DFT results

With r2SCAN+rVV10, we obtain for Cs3Eu2Cl7 (space group I4/mmm) a convex hull distance ΔE_hull of 18 meV per atom, an atomisation energy per atom of 3.93 eV/atom and a mass per unit volume of 3.62 g/cm^3.